r2SCAN predicts that ScZrNi<sub>2</sub>Pb<sub>2</sub> (P2<sub>1</sub>/m, #11) has a total magnetic moment per formula unit of 0.00 Bohr magnetons.
r2SCAN predicts that FeCo<sub>6</sub>Cu (Fm-3m, #225) has a total magnetic moment per formula unit of 13.86 Bohr magnetons.
HSE06+D3 predicts that alpha-ZrNI (Pmmn) has a total magnetic moment per formula unit of 0.00 Bohr magnetons.
PBE gives Mn<sub>3</sub>Zn (I4/mmm, #139) (remark: another spin order may be lower) a total magnetic moment per formula unit of 2.18 Bohr magnetons.